DFT (r2SCAN) gives V$_2$AuSn (I4/mmm, No. 139) a mean Bader basin volume V$_{Bader}$ of V of 12.3 Å³, a mean Bader basin volume V$_{Bader}$ of Au of 22.7 Å³ and a mean Bader basin volume V$_{Bader}$ of Sn of 20.2 Å³.
DFT (r2SCAN) predicts that Ge5Se6 (C2/m) has a mean Bader basin volume V$_{Bader}$ of Ge of 17.0 Å³ and a mean Bader basin volume V$_{Bader}$ of Se of 27.7 Å³.